Task: estimate the DFT-r2SCAN result for Zn4ScY in F-43m, #216.
Answer: unscreened plasma frequency 4.16 eV, Fermi velocity v_F (rms) 4.25 ×10⁵ m/s and ρ·λ 13.0 ×10⁻¹⁶ Ω m²

Q: What does DFT-r2SCAN give for Ba14Li5Na11N6 in F-43m, #216?
A: The elastic modulus c11 is 18.4 GPa, the elastic modulus c12 is 5.0 GPa and the elastic modulus c44 is 3.7 GPa.

Q: What does r2SCAN+rVV10 give for CdY2Cl8 in C2/m, #12?
A: The valence-band density-of-states effective mass is 6.7 m₀, the N_v at 300 K is 4.3e+20 cm^-3 and the E(VB) − E(VB−1) is 0.13 eV.

Q: What does DFT-PBEsol give for MgZn5S4Te2 in P3m1 (remark: without LO-TO splitting)?
A: The ω_max(Γ) is 339 cm-1.